tetragonal IrCu2Nb (#123)
functional: PET-MAD-S 1.6 (machine-learned potential)
ΔE_f: -0.1 eV/atom

monoclinic TlBS3 (#14)
functional: HSE06 hybrid DFT
calculated minimum direct band gap: 2.74 eV

orthorhombic PbLi2SiO4 (#31)
functional: r2SCAN meta-GGA
hydrostatic piezoelectric strain constant: 8.0 pC/N
lowest eigenvalue of the piezoelectric strain tensor d_3jk (field along polar axis 3): 1.4 pC/N
maximum shear piezoelectric coefficient: 4.5 pC/N
largest squared coupling factor of the thickness-shear mode: 0.5 %

NaSnC6 (P-1), element: Sn
functional: r²SCAN+rVV10, calibrated
IS (119Sn): 2.24 mm/s

rhombohedral VTaC2 (#166), point defect Zr_Ta, 1/7 substitution
functional: DFT (PBE)
remark: doubtful: it includes the strain energy of another functional's geometry
substitution energy: -0.3 eV

cubic OsFe (#221)
functional: r2SCAN meta-GGA
ρ_calc: 15.78 g cm⁻³
cohesion energy: 6.26 eV/atom
DOS(E_F): 0.757 per eV per atom

rhombohedral ScBe3O3F3 (#146)
functional: HSE06 hybrid DFT
calculated minimum direct band gap: 7.27 eV
ρ_calc: 3.15 g cm⁻³
signed distance to the hull of all other phases (positive above): 160 meV per atom

PbCuScS3 (Cmcm)
functional: r2SCAN meta-GGA
remark: without LO-TO splitting
highest-frequency Γ mode without LO–TO splitting: 308 cm^-1

orthorhombic SrSiS3 (#19)
functional: HSE06 hybrid DFT
calculated band gap E_g: 4.2 eV

spinel cobalt ferrite (#227)
functional: DFT (PBE)
calculated band gap E_g: 0.0 eV

half-Heusler RuZrSb
functional: DFT (PBEsol)
Allen–Dynes logarithmic average frequency: 15.4 meV
intrinsic London penetration depth: 64 nm
clean-limit coherence length: 40 nm
relative width of the superconducting gap distribution on the Fermi surface: 29 %
product λ⟨ω²⟩ of EPC constant and mean square phonon frequency: 232 meV²

trigonal PbInHg (#156)
functional: PBEsol with the coupling to phonons
electronic specific heat coefficient γ: 7.36 mJ/(mol K²)

ScRh3Zn4 (Cmcm)
functional: r2SCAN meta-GGA
ΔE_f: -0.5 eV/atom

Na2CuF4 (P21/c)
functional: r²SCAN+rVV10
magnetic moment per atom: 0.1 μ_B/atom

trigonal ordered Cd0.5Zn0.5Te(11-20) slab (#156), 9.0 Å thick layer
functional: PBE+D3
surface IP: 5.4 eV

tetragonal V2Hf2GeSi (#99), point defect Si_Ge^0, relative to the pure elements, supercell of 24 atoms
functional: r²SCAN+SOC
remark: doubtful: it includes the strain energy of another functional's geometry
formation energy: -0.3 eV

tetragonal NbMnO4 (#109), transition: Curie
functional: PBE+U linear response, Monte Carlo
linear-response Curie temperature T_C: 122 K

NaCl-type indium antimonide
functional: r²SCAN+rVV10
magnetic moment per atom: 0.0 μ_B/atom

trigonal Cr3CsO8 (#164), transition: Néel
functional: r²SCAN+U fit to orders
Curie-Weiss temperature from energy mapping: -65 K

RhCuAl2 (Fm-3m)
functional: r2SCAN meta-GGA
bulk modulus B: 173 GPa

Li2InSi (F-43m)
functional: r2SCAN meta-GGA
calculated band gap E_g: 0.0 eV

monoclinic Sn2WZrS8 (#12)
functional: MACE-MPA-0 (machine-learned potential)
bulk modulus B: 38 GPa

orthorhombic indium oxybromide (InOBr) (#59)
functional: optB86b-vdW
calculated isolated monolayer bandgap: 2.33 eV

tetragonal Co2LaB2(100) slab (#139), 3.6 Å thick layer
functional: r2SCAN meta-GGA
remark: doubtful: it includes the strain energy of another functional's geometry
surface formation energy: 2.3 J/m²